Computed values

DFT-r2SCAN gives Ru2Cr3V4 (space group P-3m1) an average atomic basin volume of vanadium from Bader analysis of 10.5 Å3, an average atomic basin volume of chromium from Bader analysis of 12.6 Å3 and an average atomic basin volume of ruthenium from Bader analysis of 19.6 Å3. r2SCAN+SOC gives Mg2Cd4Se5Te (space group P3m1) a volume per atom of 29.1 Å3/atom.